Computed values

[DFT (r2SCAN)] Ni3Sn4 on AlN(000-1): interfacial energy = 2.05 J/m²
[DFT (r2SCAN)] ReB2 on AlGaN2(0001): interfacial energy = 2.68 J/m²
[DFT (r2SCAN)] YAs on 3C-SiC(001): interfacial energy = 2.20 J/m²